| Compound | Space group | Functional | Conventional cell volume [Å³] | Number of formula units Z | Volume per atom [Å³] |
|---|---|---|---|---|---|
| trigonal GeTa2C2Sn | P3m1 | DFT (LDA) | 98.39 | 1 | 16.40 |